DFT results

When Sc$_2$S$_3$O$_9$ (space group P6$_3$/m, no. 176) is calculated with r2SCAN meta-GGA, the strongest infrared line is 783 cm-1, the strongest infrared line's intensity is 4012 km/mol, the total infrared intensity is 13725 km/mol and the highest polar longitudinal frequency is 1131 cm-1.